r²SCAN run on tetragonal Cr8As3P (space group P4mm) finished: cell volume V = 181.1 Å³, number of formula units Z = 1, volume per atom = 15.09 Å³
PW91 run on L12 TiPd3 (space group Pm-3m) finished: volume of the conventional unit cell (4 atoms) = 60.35 Å³
SOGGA run on orthorhombic ZrRh (space group Cmmm) finished: unit cell volume = 136.5 Å³, number of atoms in the cell = 8
HSE run on rhombohedral Co2NiSn4 (space group R-3m) finished: volume of the conventional unit cell (hexagonal axes, Z = 3) = 372.8 Å³
r²SCAN run on orthorhombic Zn5MnPt6 (space group Immm) (remark: not the ground state) finished: unit-cell volume = 342.5 Å³, number of formula units Z = 2
r2SCAN+rVV10 run on orthorhombic TlInI2 (space group Amm2) finished: unit-cell volume = 298.2 Å³, number of formula units Z = 2, volume per atom = 37.27 Å³
rigid-ion Morse (force field) run on hexagonal GeTiO4 (space group P63) (remark: doubtful) finished: volume of the conventional unit cell = 264.2 Å³, number of atoms in the cell = 12
SevenNet-0 (machine-learned potential) run on cubic Mo4Co3Ni5Sn4 (space group P-43m) finished: unit cell volume = 231.5 Å³, number of atoms in the cell = 16
GGA-PBE run on orthorhombic Ga3AlP2As2 (space group I212121) finished: cell volume = 710.9 Å³, number of formula units Z = 4, volume per atom = 22.22 Å³
revTPSS run on tetragonal ordered SnS0.5Se0.5 (space group P4/mmm) finished: cell volume (4 atoms) = 102.6 Å³
GGA-PBEsol run on La5Sb3 (space group P63/mcm) finished: volume of the conventional unit cell = 505.1 Å³, number of formula units Z = 2
r2SCAN+rVV10 run on K3Tl3Pb2 (space group R-3m) finished: conventional cell volume (hexagonal axes) = 842.6 Å³, number of formula units Z = 3